First-principles data

Crystal, Symmetry, Theory, Remark, Highest zone-center phonon [cm-1]
Ni2CuIn2, P3m1, PET-OMat-S (machine-learned potential), without LO-TO splitting, 243